DFT results

With r2SCAN, we obtain for Fe$_7$Ge$_6$Ti$_4$ (space group No. 229) an elastic constant C$_{11}$ of 194 GPa, an elastic constant C$_{12}$ of 92.4 GPa and an elastic constant C$_{44}$ of 68.4 GPa.